Calculations on intermetallic ZrTiRu (space group Imma) with r2SCAN yield a V$_{zz}$ at the Zr nucleus of 3.31 ×10²¹ V/m², an EFG asymmetry (Zr) of 0.66, a magnitude of e²qQ/h at the Zr site of 14.1 MHz, a maximum zirconium nuclear quadrupole resonance (NQR) frequency of 3.94 MHz, a V$_{zz}$ at the Ti nucleus of 3.35 ×10²¹ V/m² and an EFG asymmetry (Ti) of 0.36.
With r2SCAN, we obtain for γ-AgMgSb an energy spacing of the two uppermost valence bands of 0.00 eV.
With r2SCAN, we obtain for intermetallic LiTmSn (space group P6$_3$mc) a maximum ρλ over the transport axes of 66.5 ×10⁻¹⁶ Ω m².
Calculations on intermetallic BaPt$_4$Ga$_2$ (space group P4$_2$/mnm) with r2SCAN yield a DOS at the Fermi level of 0.47 per eV per atom.
Calculations on substitutional Y on the Ti site at the C49-TiSi$_2$(010)/Si$_{0.5}$Ge$_{0.5}$(001) interface (1.62×10¹⁴ per cm²) with HSE06 (remark: an idealized interface; the same calculation in r2SCAN failed its lab check) yield an interface segregation energy relative to bulk C49-TiSi$_2$ of -1.44 eV and a Δφ$_{Bn}$, doped minus clean interface of -0.06 eV.
With HSE06, we obtain for the cadmium telluride CdTe (space group P4$_2$/mnm) (+3.38% shear strain between [001] and [110]) a mean nearest-neighbor separation of 2.815 Å, a minimum first-shell coordination distance d$_{min}$ of Cd of 2.811 Å and a maximum distance from Cd to its first-shell neighbors of 2.878 Å.
Calculations on Cs$_2$TeI$_4$Cl$_2$ (space group I4/mmm) with r2SCAN+rVV10 yield an in-plane (ab) hole effective mass of 0.69 m_e.
Calculations on NaSb$_3$F$_{10}$ (space group P6$_3$) with r2SCAN with spin–orbit coupling yield a valence-band spin splitting Δ$_v$ of 2 meV and a spin-orbit-induced spin splitting in the conduction band of 0.00 meV.
Calculations on N-Nb$_2$O$_5$ (-3.6% biaxial strain in the (001) plane, other dimensions held) with PBEsol (remark: doubtful: the cell isn't fully relaxed) yield a strain energy of 44.56 meV per atom and an average of the two in-plane principal stresses (tension taken as positive) of -13.74 GPa.
With r2SCAN-L, we obtain for D022 Al$_3$V (space group I4/mmm) (-0.5% biaxial strain in the (110) plane) a mean density of states in a window of roughly ±0.2 eV centred on E$_F$ of 0.230 states/eV per atom, an average Fermi velocity of 1.986 10⁵ m/s, a strain energy of 0.852 meV per atom and an average of the two in-plane principal stresses (tension taken as positive) of -1.764 GPa.
With SCAN, we obtain for W2ZnSi3 (space group P4mm) a mean density of states in a window of roughly ±0.2 eV centred on E$_F$ of 0.574 states/eV per atom.
With PBEsol, we obtain for intermetallic Ta$_3$W$_4$Mo (space group P4/mmm) a mean atomic volume of 16.3 Å3/atom.